Simulation summary

ZrGe3 (space group Pm-3m, #221) was studied in DFT-r2SCAN, where its cell volume V (Z = 1) equals 72.48 Å³.
Within DFT-r2SCAN, Ba2NiGe3 (space group P6/mmm) is found to have a unit cell volume of 314.4 Å³, a number of atoms in the cell of 12 and a volume per atom of 26.20 Å³.
Within DFT-PBE, Al2Cd4AgIr (space group R3m, #160) is found to have a volume of the conventional unit cell (hexagonal axes, 24 atoms) of 492.6 Å³.
Within r2SCAN+U, TiMn2O4 (space group Imma, #74) is found to have a unit-cell volume (Z = 4) of 326.8 Å³ and a volume per atom of 11.67 Å³.
NiPd2 (space group Immm) was studied in DFT-PBEsol, where its unit-cell volume equals 80.04 Å³ and its number of formula units Z equals 2.
Within DFT-PBE, AlInSe3 (space group R32, #155) is found to have a unit-cell volume (hexagonal axes, 30 atoms) of 714.6 Å³.
AcH2 (space group Fm-3m, #225) was studied in DFT-r2SCAN, where its unit cell volume (12 atoms) equals 207.4 Å³.
Within DFT-PBEsol, ZnMn3N antiperovskite (remark: doubtful: two programs disagree under PBEsol) is found to have a unit cell volume (Z = 1) of 51.73 Å³.
Within PET-OMat-S+D3(BJ) (machine-learned potential), Rb3CsH4 (space group Pm-3m, #221) is found to have a unit cell volume of 221.8 Å³, a number of formula units Z of 1 and a volume per atom of 27.73 Å³.
TaW3Mo3 (space group Cm) was studied in SevenNet-0 (machine-learned potential), where its unit cell volume (14 atoms) equals 229.1 Å³.
zinc blende ZnSe was studied in r2SCAN+D3(BJ), where its volume of the conventional unit cell equals 179.1 Å³, its number of atoms in the cell equals 8 and its volume per atom equals 22.39 Å³.
Within DFT-r2SCAN, In4PAs2Sb (space group R3m, #160) is found to have a unit cell volume (hexagonal axes) of 705.7 Å³ and a number of formula units Z of 3.